Simulation summary

1. Na14Mn2O9 (P-3): hybrid DFT (HSE06) max. abs. magnetic moment per Mn atom (within atomic spheres) 4.03 μB
2. Ca2SnTe3 (Immm), holes: r2SCAN + SOC (remark: The undoped crystal's own electrons and holes change the coefficient by 10 μV/K or more up to 10¹⁸ per cm³ at 900 K, and the second set's often at heavier doping and lower temperature too. Those values hang on the gap, and on giving electrons and holes the same relaxation time. r2SCAN usually makes a gap too narrow. HSE06 gives these bands a gap of 1.51 eV) Seebeck coefficient (1e+18 cm⁻³ doping, 900 K) 677 μV K⁻¹, Seebeck coefficient (1e+19 cm⁻³ doping, 900 K) 496 μV K⁻¹, Seebeck coefficient (1e+20 cm⁻³ doping, 900 K) 297 μV K⁻¹, Seebeck coefficient (1e+21 cm⁻³ doping, 900 K) 92 μV K⁻¹
3. non-crystalline Ni55Zr26W9N10: DFT (r2SCAN) (remark: a learned potential made the glass; this method failed its lab check) total thermal conductivity (T = 100 K) 1.70 W/m·K, total thermal conductivity (T = 150 K) 2.40 W/m·K, total thermal conductivity (T = 200 K) 3.07 W/m·K, total thermal conductivity (T = 250 K) 3.72 W/m·K, total thermal conductivity (T = 400 K) 5.66 W/m·K, total thermal conductivity (T = 500 K) 6.96 W/m·K
4. a-Fe80P13C7: DFT (r2SCAN) (remark: a learned potential made the glass) material density 7.17 g/cm³